Computed values

r2SCAN meta-GGA run on RuAl2 (Fddd), +1.5% uniaxial strain along [010], other dimensions held finished: E_strained − E_unstrained = 3.195 meV/atom, uniaxial normal stress (compression negative) = 4.853 GPa
r2SCAN meta-GGA run on Ga2LaMg (Pnma, orthorhombic) finished: average partial charge on lanthanum by Bader partitioning = 1.42 e, average partial charge on magnesium by Bader partitioning = 1.39 e, average partial charge on gallium by Bader partitioning = -1.41 e
r²SCAN+rVV10 run on Fr2S6U3 (C2/m, monoclinic) finished: density of states at the Fermi level with spin-orbit coupling = 0.45 per eV per atom
r²SCAN+rVV10 run on Cs2PbCeSe4 (P2/m) finished: average partial charge on cesium by Bader partitioning = 0.77 e, average partial charge on lead by Bader partitioning = 0.96 e, average partial charge on cerium by Bader partitioning = 1.86 e, average partial charge on selenium by Bader partitioning = -1.09 e
r²SCAN with spin–orbit coupling run on GaPt2SbTi2 (I-42d, tetragonal), holes (remark: The undoped crystal's own electrons and holes change the coefficient by 10 μV/K or more up to 10¹⁸ per cm³ at 600 K and up to 10¹⁹ at 900 K, and the second set's often at heavier doping and lower temperature too. Those values hang on the gap, and on giving electrons and holes the same relaxation time. HSE06 gives these bands a gap of 1.34 eV) finished: S at carrier concentration 1e+18 cm⁻³ and T = 600 K = 686 μV K⁻¹, S at carrier concentration 1e+19 cm⁻³ and T = 600 K = 512 μV K⁻¹, S at carrier concentration 1e+20 cm⁻³ and T = 600 K = 315 μV K⁻¹, S at carrier concentration 1e+21 cm⁻³ and T = 600 K = 132 μV K⁻¹
r2SCAN meta-GGA run on Al2LaY (Imm2, orthorhombic) finished: V_zz(La) = -10.0 ×10²¹ V/m², electric field gradient asymmetry η at the lanthanum nucleus = 0.74, magnitude of the La quadrupole coupling constant = 49.9 MHz, highest-frequency La NQR line = 10.1 MHz, V_zz(Y) = 6.37 ×10²¹ V/m², electric field gradient asymmetry η at the yttrium nucleus = 0.67
r²SCAN+rVV10 run on Sb3ScY2 (C2/m, monoclinic) finished: V_zz(Sc) = 0.06 ×10²¹ V/m², electric field gradient asymmetry η at the scandium nucleus = 0.22, magnitude of the Sc quadrupole coupling constant = 0.327 MHz, highest-frequency Sc NQR line = 0.070 MHz
r²SCAN+U run on FMnO (Imma, orthorhombic) finished: magnetic moment per atom = 0.00 μB per atom
r²SCAN with spin–orbit coupling run on MnPt6Cu (Fm-3m) finished: MAE density = -1.30 MJ/m³, magnetic anisotropy energy (MAE) = -0.96 meV per magnetic atom
r2SCAN meta-GGA run on Al2Ir2Mg (P4/mbm, tetragonal) finished: magnitude of the Al quadrupole coupling constant = 5.56 MHz, highest-frequency Al NQR line = 1.64 MHz
r²SCAN+U run on CrO6TiW (P42nm, tetragonal) (remark: without LO-TO splitting) finished: ω_max(Γ) = 822 cm^-1
r2SCAN meta-GGA run on β-brass (CuZn) (Pm-3m) finished: rigidity modulus = 41 GPa, modulus of elasticity = 111 GPa; vs measured: shear modulus 36.9 GPa (298 K, Hill average of single-crystal elastic constants, ultrasonic); CuZn (bcc): Young's modulus 98.067 GPa (polycrystal)
r2SCAN meta-GGA run on D019 Co3Pt (P63/mmc, hexagonal) finished: vibrational contribution to the free energy at 50 K = 35 meV/atom, vibrational contribution to the free energy at 100 K = 32 meV/atom, vibrational contribution to the free energy at 200 K = 17 meV/atom, vibrational contribution to the free energy at 298 K = -9 meV/atom, vibrational contribution to the free energy at 600 K = -131 meV/atom, vibrational contribution to the free energy at 1000 K = -353 meV/atom
r2SCAN meta-GGA run on ordered Hf0.5Zr0.5FeIrAl (P-4m2, tetragonal), 193Ir Mössbauer spectrum finished: Ir Mössbauer isomer shift with respect to iridium metal = 0.82 mm/s
r2SCAN meta-GGA run on 2H-tungsten(IV) selenide (P63/mmc, hexagonal), vacancy-Ta pair (V_W–Ta_W) (remark: Ta_W–v_W(-3) may not be converged) finished: (2-/3-) charge transition level above the VBM = 1.06 eV
r2SCAN meta-GGA run on Co2Fe5 (I4/mmm, tetragonal) finished: μ_0M = 2.49 T, spin polarization at the Fermi level = -38 %
r2SCAN meta-GGA run on MgNi2Zn2 (P4/mbm, tetragonal) finished: wavelength at the reflectance minimum = 450 nm, minimum reflectance of the dip = 40 %
r2SCAN meta-GGA run on AlC2Hf4Sn (P-6m2, hexagonal) finished: density of states at the Fermi level with spin-orbit coupling = 0.31 per eV per atom
optB88-vdW run on Ge2IrNi3 (Pmc21, orthorhombic) finished: electronic DOS in a window of about ±0.4 eV centered on the Fermi energy = 0.406 states/eV per atom
r2SCAN meta-GGA run on NbRh2Zr3 (P4/mmm, tetragonal) finished: color coordinate L* = 80, CIE a* = 2, CIELAB b* = 8, metric chroma C*_ab = 9
r2SCAN meta-GGA run on ThSi2 (P6/mmm), (20-21) surface finished: electron work function = 3.90 eV
r2SCAN meta-GGA run on Cu5O8Zn (F-43m, cubic) finished: average partial charge on copper by Bader partitioning = 1.39 e, average partial charge on zinc by Bader partitioning = 1.36 e, average partial charge on oxygen by Bader partitioning = -1.04 e
r²SCAN shifted to the HSE06 gap with spin–orbit coupling run on CaLaBiTe (R3m) finished: refractive index n (λ → ∞) = 3.30, electronic part of the relative permittivity (ε_el) = 10.9, refractive index at a wavelength of 589 nm = 3.32, long-wavelength Δn = 0.095, birefringence at a wavelength of 589 nm = 0.099, direct-transition absorption onset at α = 1 × 10⁴ cm⁻¹ = 1.02 eV
r²SCAN with HSE06 band edges run on Sc5Sn3 on Si(100) (remark: this method failed its lab check) finished: n-type Schottky barrier = 0.09 eV, p-type Schottky barrier = 1.03 eV